Computed values

Q: What does r²SCAN shifted to the HSE06 gap give for K₂ZrWN₄ in I4̄, tetragonal?
A: The direct-transition absorption onset at α = 1 × 10⁴ cm⁻¹ is 3.56 eV, the theoretical absorption threshold measured from the band-gap energy is 0.05 eV, the direct-transition absorption onset at α = 10 × 10⁴ cm⁻¹ is 3.76 eV, the 589 nm absorption coefficient due to k-conserving transitions is 0.00 per μm and the ideal solar conversion efficiency of a 0.5 micron thick PV cell without phonon-assisted absorption is 1.0 %.